formula; symmetry; functional; density [g/cm³]; energy above competing phases [meV/atom]; cohesive energy [eV/atom]; states at Fermi level [per eV per atom]
cubic Na4PdAu3; #229; DFT (r2SCAN); 8.28; 152; 2.51; 0.22